| compound | space group | method | result |
|---|---|---|---|
| BaPd2O4 | P2_1/m, No. 11 | r²SCAN | volume of the conventional unit cell (Z = 2) 202.4 Å³ |
| SnSi3C2Ge2 | Pmm2, No. 25 | PBE | volume of the conventional unit cell 134.9 Å³; number of formula units Z 1; volume per atom 16.86 Å³ |
| RuFeCoGa | P42/mmc | r²SCAN | volume of the conventional unit cell (Z = 2) 100.1 Å³ |
| BeHgZnS3 | Imm2 | PBEsol | volume of the conventional unit cell (Z = 2) 229.8 Å³ |
| V3Mo3Sb2 | R32 | r²SCAN | volume of the conventional unit cell (hexagonal axes) 373.5 Å³; number of formula units Z 3; volume per atom 15.56 Å³ |
| Ca2Ni2Zn | C2/c | r²SCAN | volume of the conventional unit cell 380.2 Å³; number of formula units Z 4 |
| GdPt4Cd | F-43m, No. 216 | r²SCAN | volume of the conventional unit cell (Z = 4) 435.8 Å³ |
| dibarium nitride (Ba2N) | P-3m1, No. 164 | r²SCAN+rVV10 | volume of the conventional unit cell 103.7 Å³; number of formula units Z 1 |
| SrMg5 | P6/mmm, No. 191 | r²SCAN+SOC | volume of the conventional unit cell (6 atoms) 167.1 Å³; volume per atom 27.85 Å³ |
| MnRhSn | P63/mmc | r²SCAN | volume of the conventional unit cell (6 atoms) 99.66 Å³; volume per atom 16.61 Å³ |
| chalcopyrite silver aluminum selenide | - | r²SCAN-L | volume of the conventional unit cell (Z = 4) 396.8 Å³ |
| Ti2O2Te | C2, No. 5 | r²SCAN+U | volume of the conventional unit cell 148.4 Å³; number of formula units Z 2 |
| Pd4BH2 | Cmmm, No. 65 | r²SCAN | volume of the conventional unit cell (14 atoms) 151.8 Å³ |
| GaAlAsSb | Pmm2, No. 25 | PBE | volume of the conventional unit cell 107.8 Å³; number of formula units Z 1 |
| SrMg4Sn2 | P4_2/mnm, No. 136 | r²SCAN | volume of the conventional unit cell 368.3 Å³; number of atoms in the cell 14 |
| Ba3PtC2 | R-3 | HSE06 | volume of the conventional unit cell (hexagonal axes, Z = 6) 1284 Å³; volume per atom 35.68 Å³ |
| Tl2SrBe2F8 | C2, No. 5 | r²SCAN+rVV10 | volume of the conventional unit cell (26 atoms) 370.2 Å³ |
| zincblende hafnium carbide | - | LDA | volume of the conventional unit cell 122.1 Å³; number of formula units Z 4 |
| KBeCrO3 | P2_1/m, No. 11 | r²SCAN+U | volume of the conventional unit cell 143.8 Å³; number of formula units Z 2 |
| ZrTiSe4 | P-4m2 | PBEsol | volume of the conventional unit cell (6 atoms) 131.5 Å³ |
| Hg4SSe2Te | R3m | HSE06 | volume of the conventional unit cell (hexagonal axes) 719.6 Å³; number of formula units Z 3 |
| La10Sn6ICl | P-31m, No. 162 | MACE-MPA-0 (machine-learned potential) | volume of the conventional unit cell 577.4 Å³; number of formula units Z 1 |
| Ti2In | P6_3/mmc, No. 194 | PBEsol | volume of the conventional unit cell 107.3 Å³; number of atoms in the cell 6; volume per atom 17.88 Å³ |
| Tl4ZnCl6 | R-3c, No. 167 | r²SCAN | volume of the conventional unit cell (hexagonal axes, Z = 6) 1925 Å³ |